We ran r2SCAN meta-GGA on lithium scandate (I41/amd) (at 300 K) and found that its median mean free path of heat carriers is 37 nm, its median heat-carrier speed is 5.2 km s⁻¹ and its median lifetime of heat-carrying phonons is 4.8 ps.
When Mg2InNbO6 (R3) is calculated with r2SCAN meta-GGA (remark: signs depend on the cell's orientation), the SHG coefficient d33 is -6.14 pm/V, the SHG coefficient d22 is 1.38 pm/V, the SHG coefficient d31 is -1.33 pm/V and the SHG coefficient d11 is 0.90 pm/V.
When BaMg5Si3 (Cmcm) is calculated with r2SCAN with spin–orbit coupling (remark: The undoped crystal's own electrons and holes change the coefficient by 10 μV/K or more up to 10¹⁹ per cm³ at 300 K, up to 10²⁰ at 600 K and up to 10²⁰ at 900 K, and the second set's often at heavier doping and lower temperature too. Those values, of which some even have their sign reversed, hang on the overlap, and on giving electrons and holes the same relaxation time. r2SCAN can close a real gap. HSE06 gives these bands a gap of 0.07 eV), the intrinsic S_aa(300 K) is -142 uV/K, the intrinsic S_aa(600 K) is -119 uV/K, the intrinsic S_aa(900 K) is -104 uV/K, the S_b (undoped, 300 K) is 107 uV/K, the S_b (undoped, 600 K) is 94 uV/K and the S_b (undoped, 900 K) is 82 uV/K.
We ran r2SCAN meta-GGA on NbV2Ga2 (C2/m) and found that its average interband contribution to Im(ε) in the 800–2500 nm range is 41.
When NiGaCrO4 (Imma) is calculated with r2SCAN+U, the shear modulus is 89.1 GPa, the tensile modulus is 235 GPa, the negative ratio of transverse to axial strain is 0.32, the ρ is 5.74 g/cm^3, the bulk modulus is 214 GPa and the universal anisotropy is 0.15.
When the fluorine vacancy in Na5Nd4Si4O16F (I-4) is calculated with r2SCAN with HSE06 band edges (remark: further charges may be stable), the emission FWHM at 300 K for hole capture in charge state 0 is 0.72 eV.
We ran r2SCAN meta-GGA on the K8Ag2WS8 (110) surface (C2) (remark: perhaps lowered by a distortion) and found that its surface formation energy is 0.28 J/m².
When MnIF2 (C2/m) is calculated with HSE06 hybrid DFT, the maximum magnitude of the atomic-sphere moment μ(Mn) is 4.28 μB.
We ran r2SCAN with HSE06 band edges on a calcium-on-hafnium antisite in Ca6HfO8 (Fm-3m) (remark: further charges may be stable) and found that its transition level ε(-/2-) measured from the VBM is 1.97 eV and its transition level ε(-/2-) measured down from the CBM is 3.88 eV.
When cubic PbS(100) with a rhombohedral Ni3Se2(10-11) overlayer is calculated with r2SCAN+rVV10, the shortest interatomic distance across the interface is 2.34 Å.
We ran r2SCAN+rVV10 on Bi(AsF6)F2 (P21/m) and found that its bismuth electric field gradient (V_zz) is 15.3 ×10²¹ V/m², its EFG asymmetry (Bi) is 0.35, its modulus of the bismuth nuclear quadrupole coupling e²Qq/h is 156 MHz, its highest nuclear quadrupole resonance frequency of bismuth is 25.7 MHz, its arsenic electric field gradient (V_zz) is 5.01 ×10²¹ V/m² and its EFG asymmetry (As) is 0.55.
When the (110) surface of ThSi2-type YSi2 (I41/amd) (13.8 Å film) is calculated with rev-vdW-DF2, the density of states within about 0.2 eV of the Fermi energy is 0.463 states/eV per atom.
When UPTe (I4/mmm) is calculated with HSE03, the computed VBM–CBM gap is 0.00 eV.
When a promethium-on-molybdenum substitution in 2H-molybdenum ditelluride (P63/mmc) (in the growth that favours it most) is calculated with r2SCAN+rVV10 with HSE06 band edges (remark: further charges may be stable), the defect formation energy of the 0 charge state for E_F at the valence band edge is 3.06 eV and the defect formation energy of the -1 charge state for E_F at the valence band edge is 3.50 eV.
We ran HSE06+BSE on C2H8MgN2O4S2 (P21/c) (at 8 GPa) and found that its E_b (lowest direct exciton) is 1.752 eV and its refractive index at λ = 589 nm from the Bethe–Salpeter equation is 1.888.
We ran r2SCAN meta-GGA on SrScMg2 (P4/mmm) and found that its modulus of the scandium nuclear quadrupole coupling e²Qq/h is 12.7 MHz, its highest nuclear quadrupole resonance frequency of scandium is 2.73 MHz, its magnesium electric field gradient (V_zz) is -0.08 ×10²¹ V/m², its EFG asymmetry (Mg) is 0.00, its modulus of the magnesium nuclear quadrupole coupling e²Qq/h is 0.378 MHz and its highest nuclear quadrupole resonance frequency of magnesium is 0.113 MHz.
When B-doped NiGe(101)/Ge(111) interface (B on Ge site) (1.79×10¹⁴ per cm²) is calculated with HSE06 hybrid DFT (remark: the Fermi level reaches a band edge; an idealized interface; the same calculation in r2SCAN failed its lab check), the n-type Schottky barrier Φ_Bn is 0.74 eV and the hole Schottky barrier height is 0.01 eV.
When electrons in Ba2PrSbO6 (Fm-3m) is calculated with r2SCAN with spin–orbit coupling, the maximum power factor per unit relaxation time (PF/τ) for Seebeck magnitudes ≥ 100 μV/K at 300 K is 3.6 ×10¹⁰ W/(m K² s).
When trigonal Te(10-10) with a rhombohedral NaLuS2(10-14) overlayer is calculated with r2SCAN+rVV10, the interface separation energy is 0.31 J/m², the shortest interatomic distance across the interface is 3.10 Å and the potential step due to the interface dipole is -0.22 eV.
We ran DFT-LDA on the Sr2AsI (11-20) surface (R-3m) (18.2 Å film) and found that its VBM depth below vacuum is 3.76 eV.
When MgNi4O8 (R-3m) is calculated with r2SCAN+U, the stiffness coefficient c11 is 318 GPa, the stiffness coefficient c12 is 82.5 GPa, the stiffness coefficient c13 is 60.1 GPa, the stiffness coefficient c33 is 166 GPa, the stiffness coefficient c44 is 48.9 GPa and the stiffness coefficient c14 is -2.8 GPa.
When LiIr(SO4)2 (C2/m) is calculated with r2SCAN with spin–orbit coupling, the spin splitting of the valence band is 0.00 meV, the valence-band spin-splitting constant is 0.00 eV Å, the magnitude of the conduction-band spin splitting is 0.00 meV and the linear spin-splitting coefficient of the conduction band is 0.00 eV Å.
When ScRu6Ga5 (Cmmm) is calculated with r2SCAN meta-GGA, the occupation n_4p per Ga atom is 2.1 and the centre of gravity of the occupied Ga 4p states with respect to the Fermi energy is -3.62 eV.
We ran r2SCAN meta-GGA on the Mg2AgSn (100) surface (P4/mmm) (terminated by 2 Mg, with AgSn beneath and, on the other side, AgSn-terminated, with 2 Mg beneath) and found that its mean specific surface energy is 0.82 J/m² and its average isotropic surface stress (positive = tensile) is 0.8 N/m.
We ran r2SCAN with hybrid band edges on the amorphous B0.7Y0.3O1.5/4H-SiC heterojunction (remark: a learned potential made the glass) and found that its valence-edge offset (barrier for holes from 4H-SiC into B0.7Y0.3O1.5) is 3.03 eV.
We ran r2SCAN+rVV10 on strontium selenite (P21/c) and found that its average on-site force constant of Sr is 100 N/m, its average on-site force constant of Se is 568 N/m and its average on-site force constant of O is 211 N/m.
We ran r2SCAN meta-GGA on the (01-18) surface of Zr4C3N (R-3m) and found that its ΔE_ads of undissociated H2O at the r²SCAN level is -0.75 eV.
We ran r2SCAN+U shifted to the HSE06 gap on GdMgFe2O6 (P1) and found that its refractive index in the long-wavelength limit is 2.70, its high-frequency relative permittivity is 7.28, its refractive index at a wavelength of 589 nm is 2.92, its optical birefringence (λ → ∞) is 0.230, its Δn at 589 nm is 1.089 and its optical absorption edge at 1 μm⁻¹ (direct transitions only) is 1.51 eV.
We ran r2SCAN meta-GGA on Sr3CaAu6Sn4 (R-3m) and found that its stiffness coefficient c11 is 104 GPa, its stiffness coefficient c12 is 54.2 GPa, its stiffness coefficient c13 is 37.6 GPa, its stiffness coefficient c33 is 71.4 GPa, its stiffness coefficient c44 is 14.0 GPa and its stiffness coefficient c14 is 0.4 GPa.
When Co4Sn (I4/m) (double counting: fixed, bands: r2scan, kelvin: 600) is calculated with r2SCAN+DMFT at 600 K with a fixed double counting, the relative DMFT spectral weight of the magnetic ions at the poorer gap edge (taken as 0 for no gap or a gap set by a wide band) is 0.00 %.
We ran r2SCAN meta-GGA on Y5IrS4 (I4/mmm) and found that its plasma frequency is 3.70 eV, its square root of the mean-square Fermi velocity is 5.04 ×10⁵ m/s, its product of resistivity and mean free path is 20.5 ×10⁻¹⁶ Ω m², its minimum plasma energy ħω_p is 2.35 eV, its ω_p,max is 4.21 eV and its resistivity scaling figure of merit ρλ for the best axis is 16.1 ×10⁻¹⁶ Ω m².
When Cu3As4O6F6 (Cm) is calculated with r2SCAN meta-GGA, the computed minimum direct energy gap is 0.47 eV.